Simulation summary

Hf1 Pd1 Zr2 in P4/mmm, No. 123 / LDA / unit cell volume (Z = 1) 76.78 Å³
Cs1 F6 In2 Mo1 in Fm-3m, No. 225 / MACE-MPA-0 (machine-learned potential) / cell volume V 930.8 Å³ / number of formula units Z 4
As2 Os1 P2 in P21/c, No. 14 / r²SCAN+rVV10 / unit cell volume (Z = 2) 169.8 Å³ / volume per atom 16.98 Å³
Cu3 K1 O32 W8 Y4 in C2, No. 5 / HSE / cell volume V 1231 Å³ / number of atoms in the cell 96 / volume per atom 12.82 Å³
Pt7 Si1 in Fm-3m, No. 225 / SCAN / conventional cell volume 463.4 Å³ / number of formula units Z 4
ordered Sn1.5Ge0.5C in P3m1, No. 156 / r²SCAN+rVV10 / cell volume V 240.9 Å³ / number of atoms in the cell 12
Ni4AgCuSn2 in R-3m / GGA-PBE / unit-cell volume (hexagonal axes) 340.0 Å³ / number of formula units Z 3
ordered LaRh2Sb0.5As1.5 in P-4m2, No. 115 / r²SCAN / volume of the unit cell (10 atoms) 194.2 Å³
potassium trithiostannate in Pnma, No. 62 / r²SCAN+rVV10 / cell volume V 673.9 Å³ / number of formula units Z 4 / volume per atom 28.08 Å³
ordered Hf0.5Ti0.5NiGe2 in P4mm, No. 99 / HISS / volume of the conventional unit cell (8 atoms) 119.4 Å³
Al1 N4 Ti3 in Pm-3m, No. 221 / PET-OMat-S (machine-learned potential) / unit cell volume (8 atoms) 75.33 Å³ / volume per atom 9.416 Å³
Ir1 Mo2 Ni1 in Pmmm, No. 47 / r²SCAN / volume of the unit cell 55.67 Å³ / number of atoms in the cell 4
4H-barium manganese trioxide / HSE / cell volume 251.8 Å³ / number of atoms in the cell 20
B20 CoSi in P213 / LDA / conventional cell volume (8 atoms) 82.39 Å³
Ce2 Pb1 Pd2 in P4/mbm, No. 127 / r²SCAN / cell volume V 243.7 Å³ / number of formula units Z 2
D022 TaAl3 in I4/mmm / MACE-MPA-0 (machine-learned potential) / volume of the unit cell (Z = 2) 122.3 Å³
Cs2 Te2 in Pbam, No. 55 / r²SCAN+rVV10 / conventional cell volume (8 atoms) 350.0 Å³
As4 O12 Si3 in C2, No. 5 / r²SCAN / conventional cell volume 569.2 Å³ / number of atoms in the cell 38 / volume per atom 14.98 Å³
In1 Mg2 Rh3 in Cmmm, No. 65 / PET-OMat-S (machine-learned potential) / unit cell volume (12 atoms) 189.8 Å³ / volume per atom 15.82 Å³
Sr2MgTe3 in P-3m1 / r²SCAN / conventional cell volume (6 atoms) 202.1 Å³ / volume per atom 33.68 Å³
Al3 Ga1 In2 N10 Sc4 in Cm, No. 8 / GGA-PBEsol / volume of the unit cell 417.0 Å³ / number of formula units Z 2
As16 Au1 In15 in I-43m, No. 217 / r²SCAN+rVV10 / unit-cell volume (64 atoms) 1784 Å³
rutile niobium(IV) oxide / LDA / cell volume V (Z = 2) 68.87 Å³
C1 N4 Ru2 W3 in P3m1, No. 156 / GGA-PBEsol / unit cell volume (10 atoms) 101.9 Å³